Computed values

Al4RuSc5 (space group P4/mmm, No. 123) by DFT-PBEsol -> E_f -0.52 eV atom⁻¹
Al3Co2W (space group P4/mmm, No. 123) by MS-PBEl -> E_f -0.37 eV atom⁻¹
C8H6O6Pb (space group P-1, No. 2) by r2SCAN+rVV10 -> E_f -0.68 eV atom⁻¹
Zn3CdBi2P2N8 (space group P1) by PET-MAD-S 1.6 (machine-learned potential) -> E_f -0.18 eV atom⁻¹
Hf2ZrSnSe8 (space group P3m1) by HSE06+D3(BJ) -> E_f -1.26 eV atom⁻¹
Al2AsGaInP3 (space group Pm, No. 6) by r2SCAN+D4 -> E_f -0.54 eV atom⁻¹
Fe2Mn (space group Cmcm, No. 63) by DFT-r2SCAN -> E_f 0.16 eV atom⁻¹
C7H7CuINO (space group P212121, No. 19) by r2SCAN+rVV10 -> E_f -0.14 eV atom⁻¹
Fe2Nb3W (space group P4/mmm, No. 123), spins ferromagnetic by DFT (LDA) (remark: doubtful: it includes the strain energy of another functional's geometry) -> E_f 0.00 eV atom⁻¹
AgAuPd2 (space group I4/mmm, No. 139) by DFT-r2SCAN -> E_f -0.09 eV atom⁻¹
GaIn2P3 (space group P3m1, No. 156) by DFT-HSE06 -> E_f -0.35 eV atom⁻¹
HfN2TaTi2 (space group Pm, No. 6) by r2SCAN+SOC -> E_f -1.30 eV atom⁻¹